Calculated properties

Task: estimate the HSE06 result for Y2WO6 in P2/c.
Answer: volume of the conventional unit cell 445.7 Å³, number of atoms in the cell 36 and volume per atom 12.38 Å³

Task: estimate the rVV10 result for ZrPtS₃Se in Cm.
Answer: volume of the conventional unit cell (Z = 2) 264.6 Å³ and volume per atom 22.05 Å³

Q: What does B3LYP give for TiP-type molybdenum monocarbide?
A: The conventional cell volume is 84.72 Å³ and the number of atoms in the cell is 8.

Task: estimate the r²SCAN result for ZrCuGe₂ in P4/nmm.
Answer: conventional cell volume 132.0 Å³ and number of formula units Z 2

Q: What does PET-OMat-S (machine-learned potential) give for ZnRh₃ in P-6m2?
A: The unit cell volume is 56.24 Å³, the number of atoms in the cell is 4 and the volume per atom is 14.06 Å³.

Task: estimate the OFR2 result for V₃Ta₂TiC₆ in P4mm.
Answer: unit-cell volume 119.4 Å³ and number of formula units Z 1

Q: What does r²SCAN give for ScRuZn in Cmcm?
A: The conventional cell volume (Z = 8) is 386.6 Å³.

Q: What does r2SCAN+rVV10 give for Ca3PbTi4O12 in Pm?
A: The unit cell volume is 227.8 Å³ and the number of formula units Z is 1.

Task: estimate the r²SCAN result for Hf₃NiP₂ in Pnma.
Answer: volume of the conventional unit cell 387.8 Å³ and number of atoms in the cell 24

Task: estimate the PET-MAD-S 1.6 (machine-learned potential) result for Li2CuAsS4 in Pc.
Answer: unit-cell volume (16 atoms) 315.3 Å³

Q: What does r²SCAN give for BaSbO₃ in Fm-3m?
A: The unit cell volume (Z = 8) is 610.8 Å³.

Task: estimate the PBE+U result for Gd₃MoC₇ in Cmcm.
Answer: volume of the unit cell 552.6 Å³ and number of formula units Z 4